Calculations on CdPd$_2$Y in No. 225 with PBEsol yield a conventional cell volume of 296.5 Å³ and a number of atoms in the cell of 16.

Calculations on IrAsTe in No. 198 with MACE-MPA-0 (machine-learned potential) yield a conventional cell volume (12 atoms) of 245.7 Å³.

Calculations on Cu$_3$Cd$_5$ in No. 107 with PET-MAD-S 1.6 (machine-learned potential) yield a conventional cell volume (16 atoms) of 272.9 Å³.

Calculations on Cd3PbSe4 in Pmmm with r²SCAN yield a conventional cell volume of 196.6 Å³, a number of formula units Z of 1 and a volume per atom of 24.57 Å³.